Calculated properties

Sc4Te5Se in #12 was studied in r2SCAN+rVV10, where its r.m.s. amplitude of vibration of scandium parallel to the a axis at 298 K equals 0.100 Å, its rms displacement of Sc along the b axis at 298 K equals 0.098 Å, its √⟨u_c²⟩ of Sc at 298 K equals 0.107 Å, its r.m.s. amplitude of vibration of tellurium parallel to the a axis at 298 K equals 0.108 Å, its rms displacement of Te along the b axis at 298 K equals 0.097 Å and its √⟨u_c²⟩ of Te at 298 K equals 0.099 Å.